{"compound": "ScCu2Ga", "space_group": "P4/mmm", "method": "GGA-PBEsol", "lowest optical phonon at the zone centre (negative if imaginary) [cm⁻¹]": 114.7}
{"compound": "C13H6O4S5", "space_group": "Cm", "method": "r2SCAN + SOC", "valence spin splitting [meV]": 1, "conduction spin splitting [meV]": 1}
{"compound": "RhInSn", "space_group": "F-43m", "method": "r²SCAN", "absorption of a small sphere in water (400 to 700 nm) [μm²/μm³]": 19, "absorption of a small sphere in water (700 to 1350 nm) [μm²/μm³]": 7.1}
{"compound": "BaSn3", "space_group": "P6_3/mmc", "method": "r2SCAN with the coupling to phonons", "Sommerfeld coefficient γ in r2SCAN [mJ/(mol K²)]": 6.40}
{"compound": "CaSc2AlO", "space_group": "P4/mmm", "method": "r²SCAN", "colour CIELAB (L*)": 79, "colour CIELAB (a*)": 2, "colour CIELAB (b*)": 5, "colour CIELAB (C*)": 5}
{"compound": "Mg2ZrTe4", "space_group": "P2/m", "method": "r2SCAN+rVV10", "density [g/cm³]": 5.38, "energy above competing phases [meV/atom]": 66, "cohesive energy [eV/atom]": 3.78}
{"compound": "NdIr3", "space_group": "R-3m", "method": "r²SCAN", "density [g/cm³]": 16.47, "energy above competing phases [meV/atom]": 0, "states at Fermi level [per eV per atom]": 0.84}
{"compound": "Sc2HfGe2", "space_group": "P4/mbm", "system": "(100) surface, 14.2 Å film", "method": "r2SCAN+SOC", "remark": "doubtful: it includes the strain energy of another functional's geometry", "surface energy [J/m2]": 1.93}